Computed values

| Formula | Symmetry | Functional | Result |
|---|---|---|---|
| intermetallic SrIn | Cmcm, #63 | r²SCAN | 5s orbital population per In atom (occupied states) 1.5; In 5s-band center vs. EF (occupied states) -5.21 eV; 5p orbital population per In atom (occupied states) 2.8; In 5p-band center vs. EF (occupied states) -1.35 eV |
| intermetallic Pt3Cu3Ga2 | Pmmm, #47 | r²SCAN | 5d orbital population per Pt atom (occupied states) 9.1; Pt 5d-band center vs. EF (occupied states) -3.87 eV; 3d orbital population per Cu atom (occupied states) 9.7; Cu 3d-band center vs. EF (occupied states) -3.13 eV; 4s orbital population per Ga atom (occupied states) 1.3; Ga 4s-band center vs. EF (occupied states) -7.46 eV |
| BaLu2CoO5 (barium lutetium cobalt oxide) | Pnma, #62 | r2SCAN+U | 5p orbital population per Ba atom (occupied states) 5.8; occupied Ba 5p band centre relative to the VBM -11.57 eV; 5d orbital population per Lu atom (occupied states) 1.3; occupied Lu 5d band centre relative to the VBM -3.35 eV; 4f orbital population per Lu atom (occupied states) 14; occupied Lu 4f band centre relative to the VBM -2.49 eV |
| KPt2Pb2 | C2/m | r²SCAN | 3p orbital population per K atom (occupied states) 6.0; K 3p-band center vs. EF (occupied states) -14.71 eV; 5d orbital population per Pt atom (occupied states) 9.1; Pt 5d-band center vs. EF (occupied states) -2.83 eV; 6s orbital population per Pb atom (occupied states) 1.7; Pb 6s-band center vs. EF (occupied states) -8.59 eV |
| YPd4As2 (yttrium palladium arsenide) | Cmmm, #65 | r²SCAN | 4p orbital population per As atom (occupied states) 3.6; As 4p-band center vs. EF (occupied states) -4.76 eV |
| intermetallic Sc4Ni2RhIn | R-3m, #166 | r²SCAN | 5s orbital population per In atom (occupied states) 1.3; In 5s-band center vs. EF (occupied states) -6.20 eV; 5p orbital population per In atom (occupied states) 2.9; In 5p-band center vs. EF (occupied states) -2.36 eV |
| Cs2Rb3SrBr6 (cesium rubidium strontium bromide) | C2/m, #12 | r2SCAN+rVV10 | 5p orbital population per Cs atom (occupied states) 6.0; Cs 5p-band center vs. EF (occupied states) -11.65 eV; 4p orbital population per Rb atom (occupied states) 6.0; Rb 4p-band center vs. EF (occupied states) -14.32 eV; 4p orbital population per Br atom (occupied states) 5.8; Br 4p-band center vs. EF (occupied states) -5.99 eV |
| TaMo2Te2Se4 | P3m1, #156 | r2SCAN+rVV10 | 5p orbital population per Te atom (occupied states) 4.1; Te 5p-band center vs. EF (occupied states) -3.23 eV; 4p orbital population per Se atom (occupied states) 4.2; Se 4p-band center vs. EF (occupied states) -3.88 eV |
| Rb5UO5 (rubidium uranium oxide) | C2/m, #12 | r2SCAN+U | 2p orbital population per O atom (occupied states) 4.8; O 2p-band center vs. EF (occupied states) -3.42 eV |
| Sc2TaMn5B2 (scandium tantalum manganese boride) | P4/mbm, #127 | r²SCAN | 3d orbital population per Sc atom (occupied states) 1.9; Sc 3d-band center vs. EF (occupied states) -2.00 eV; 5d orbital population per Ta atom (occupied states) 4.1; Ta 5d-band center vs. EF (occupied states) -2.29 eV; 3d orbital population per Mn atom (occupied states) 5.8; Mn 3d-band center vs. EF (occupied states) -2.36 eV |
| Y2RuZn16 | R3m | r²SCAN | 4d orbital population per Y atom (occupied states) 2.9; Y 4d-band center vs. EF (occupied states) -2.13 eV; 4d orbital population per Ru atom (occupied states) 8.0; Ru 4d-band center vs. EF (occupied states) -1.78 eV; 3d orbital population per Zn atom (occupied states) 10; Zn 3d-band center vs. EF (occupied states) -7.69 eV |
| InSb2O4Cl | P4/mmm, #123 | r²SCAN | 5s orbital population per In atom (occupied states) 0.6; occupied In 5s band centre relative to the VBM -6.23 eV; 5p orbital population per In atom (occupied states) 0.7; occupied In 5p band centre relative to the VBM -4.65 eV; 5s orbital population per Sb atom (occupied states) 1.6; occupied Sb 5s band centre relative to the VBM -6.76 eV |